DFT results

When Fe$_{4}$Pt (R$\bar{3}$m) is calculated with r²SCAN, the conventional cell volume (hexagonal axes) is 191.1 Å³ and the number of formula units Z is 3.

We ran PBE on Hf$_{3}$N$_{2}$ (R3m) and found that its cell volume (hexagonal axes) is 209.8 Å³, its number of formula units Z is 3 and its volume per atom is 13.99 Å³.

We ran r²SCAN on AlTa$_{4}$Te$_{8}$ (F$\bar{4}$3m) and found that its conventional cell volume is 1408 Å³, its number of formula units Z is 4 and its volume per atom is 27.08 Å³.

When Sc2CoHfGe3 (Pnma) is calculated with PBE, the conventional cell volume (28 atoms) is 487.8 Å³.

We ran MACE-MPA-0 (machine-learned potential) on Y$_{6}$WS$_{12}$ (R$\bar{3}$) and found that its unit-cell volume (hexagonal axes) is 1333 Å³ and its number of formula units Z is 3.

We ran r²SCAN on SrZnSn$_{3}$ (I4mm) and found that its cell volume V is 277.5 Å³ and its number of atoms in the cell is 10.

When Zr5Au3 (P4/mmm) is calculated with PBEsol, the volume of the unit cell (8 atoms) is 161.2 Å³.

We ran PBEsol on full-Heusler Li$_{2}$NaSb (Fm$\bar{3}$m) and found that its conventional cell volume (16 atoms) is 312.6 Å³.

We ran PET-OMat-S+D3(BJ) (machine-learned potential) on wurtzite SiC and found that its unit cell volume (4 atoms) is 41.10 Å³.

We ran r²SCAN on Na2ZnGeO4 (Pna21) and found that its unit cell volume is 421.8 Å³ and its number of atoms in the cell is 32.

We ran WC on CdZn$_{2}$HgTe$_{4}$ (I$\bar{4}$) and found that its cell volume V (16 atoms) is 497.4 Å³ and its volume per atom is 31.09 Å³.

When CeMgCo$_{4}$ (F$\bar{4}$3m) is calculated with PBE, the cell volume V is 347.8 Å³, the number of formula units Z is 4 and the volume per atom is 14.49 Å³.

When RhCuAl2 (P4/mmm) is calculated with optPBE-vdW, the conventional cell volume (Z = 1) is 54.33 Å³.

We ran r²SCAN on La$_{12}$Ni$_{6}$In (Im$\bar{3}$) and found that its conventional cell volume (38 atoms) is 1069 Å³.

When Pt$_{8}$Li (I4/mmm) is calculated with GFN1-xTB (tight binding), the volume of the conventional unit cell is 280.8 Å³, the number of formula units Z is 2 and the volume per atom is 15.60 Å³.

When V$_{5}$WMn$_{4}$ (P4/mmm) is calculated with r²SCAN, the conventional cell volume is 134.9 Å³, the number of atoms in the cell is 10 and the volume per atom is 13.49 Å³.

We ran r²SCAN on Li$_{2}$SnN$_{2}$ (I$\bar{4}$2d) and found that its unit cell volume (Z = 4) is 235.8 Å³ and its volume per atom is 11.79 Å³.

We ran HSE06 on Bi$_{12}$TiO$_{20}$ (I23) and found that its unit cell volume is 1073 Å³ and its number of formula units Z is 2.

We ran r²SCAN on LaRu$_{2}$Sb$_{2}$ (I4/mmm) and found that its volume of the unit cell (10 atoms) is 220.2 Å³ and its volume per atom is 22.02 Å³.

We ran r2SCAN+D3(BJ) on HfSSe (Cm) and found that its volume of the unit cell is 715.6 Å³ and its number of formula units Z is 10.

We ran PBEsol on LiCu$_{3}$ (Pm$\bar{3}$m) and found that its unit cell volume (Z = 1) is 46.33 Å³.

We ran HSE06 on LaFe2Ge2 (I4/mmm) and found that its volume of the conventional unit cell (Z = 2) is 169.8 Å³.

When HfRuCoAl (Imm2) is calculated with r²SCAN, the volume of the unit cell is 114.2 Å³, the number of formula units Z is 2 and the volume per atom is 14.27 Å³.

We ran PET-OMat-S (machine-learned potential) on Hf2Te (C2/m) and found that its volume of the unit cell (24 atoms) is 579.8 Å³.

When monoclinic Cu$_{2}$GeS$_{3}$ is calculated with r²SCAN, the unit cell volume is 438.3 Å³ and the number of formula units Z is 4.

We ran HSE06 on NdTiO$_{3}$Cl (C2/m) and found that its cell volume V (Z = 4) is 382.8 Å³ and its volume per atom is 15.95 Å³.

When AuGaGeTe$_{4}$ (I$\bar{4}$) is calculated with PBE, the unit cell volume is 445.8 Å³ and the number of formula units Z is 2.

When Pt$_{2}$O$_{3}$F$_{2}$ (C2/c) is calculated with r²SCAN, the conventional cell volume (Z = 4) is 309.1 Å³ and the volume per atom is 11.04 Å³.

When La$_{3}$Y$_{2}$GaO$_{9}$ (P3m1) is calculated with r²SCAN, the conventional cell volume is 215.8 Å³ and the number of atoms in the cell is 15.

When NbCu (Pm$\bar{3}$m) is calculated with LAK, the unit cell volume (2 atoms) is 31.89 Å³.

When diamond cubic Sn is calculated with PBE+D2, the cell volume (8 atoms) is 275.8 Å³.

We ran PBEsol on Al5P2As2Sb (R3m) and found that its unit-cell volume (hexagonal axes, 30 atoms) is 690.1 Å³.